[r²SCAN] monoclinic Mg2NbPt3Sb3 [Cc]: formation enthalpy = -0.8 eV per atom
[r²SCAN] LaRu2Si2 [I4/mmm]: formation enthalpy = -0.9 eV per atom
[LAK] monoclinic InSbSTe2 [Cm] (remark: doubtful: it includes the strain energy of another functional's geometry): formation enthalpy = 0.1 eV per atom
[r²SCAN+rVV10] monoclinic TlGeF3 [P21/m]: formation enthalpy = -2.2 eV per atom